First-principles data

## chalcopyrite GaAs₀.₅P₀.₅, substitutional O impurity at the P site (OP)
r2SCAN with HSE06 band edges results
emission bandwidth at 300 K for hole capture by a center of charge 0: 0.22 eV

## AlInTe₃ [Cc]
HSEsol, of the electrons alone, at long wavelengths results
Δn: 0.116
refractive index (RI): 2.824

## ordered In₁.₅Ga₀.₅O₃ [Ia-3], substitutional Sn impurity at the In site (SnIn)
r2SCAN with HSE06 band edges results
remark: further charges may be stable; Its formation energy is below zero at every Fermi level, so either the crystal takes up this defect in bulk, or a competing phase that would limit it isn't listed
charge-state transition level (0/1+) referenced to the VBM: 2.72 eV
charge-state transition level (0/1+) under the CBM: 0.02 eV

## B₃N₂As [P3m1], neutral N self-interstitial (Nᵢ), 48 atoms per supercell
r2SCAN results
maximum displacement of a host atom from its unrelaxed position: 0.525 Å

## Ga₄Sc₂La [Immm]
r2SCAN results
bulk modulus K: 77 GPa

## CuAgB2S4 [I-4]
PBEsol results
E_f: -0.33 eV per atom

## Ca2Ag3RuO6 [C2/m]
r2SCAN results
hole effective mass along [010]: 3.2 m₀
m* of holes at 8° from the normal to (100): 3.2 m₀
hole band mass in a direction inclined at 8° to [001]: 5.4 m₀

## C₁₄H₁₆N₄S₂Si [P-1]
r2SCAN+rVV10 shifted to the HSE06 gap results
refractive index in the long-wavelength limit: 1.82
high-frequency dielectric constant ε∞: 3.31
refractive index at 589 nm: 1.87
long-wavelength refractive-index anisotropy: 0.130
birefringence value (Δn) at λ = 589 nm: 0.156
Abbe number: 20

## SnHgCa, (10-10) thin film, roughly 8 angstroms thick
HISS+SOC results
DOS near EF (about ±0.2 eV): 0.452 states/eV per atom

## (10-10)-oriented Ga₃CoTi₂ surface [P6₃/mmc], 13.0-Å-thick slab
LDA results
remark: doubtful: it includes the strain energy of another functional's geometry
surface energy σ: 1.82 J/m2

## Al₈Rh₂Mo [Immm]
r2SCAN results
remark: metallic, and in good metals electrons carry most of the heat
K/μ: 1.59
speed of sound (longitudinal): 7.23 km s⁻¹
shear wave velocity: 4.23 km s⁻¹
average speed of sound: 4.69 km s⁻¹
Debye temperature θD: 566 K
minimum lattice contribution to the thermal conductivity: 1.4 W/(m·K)

## ZrHfCa₂O₆ [C2/m]
vdW-DF3-opt1 results
average volume per atom: 12.4 Å³ per atom

## BaTe3 [P-421m], interstitial H, in the growth that favours it most
r2SCAN+rVV10 with HSE06 band edges results
remark: further charges may be stable
defect formation energy at mid-gap: 1.65 eV

## GaBa₃As₃ [Cmce]
HSE06 results
theoretical minimum direct band gap: 1.10 eV
theoretical band gap with SOC: 1.03 eV

## Mg5CdPt4Au2 [I4/mmm], at 5 GPa
PBEsol results
lowest zone-center optical phonon frequency (negative if imaginary): 67.48 cm⁻¹

## Al₂FeSe₃S [P1]
r2SCAN results
conduction-band effective mass at 24° from the c axis: 3.0 m₀
effective mass of electrons at an angle of 2° to the crystallographic b axis: 6.8 m₀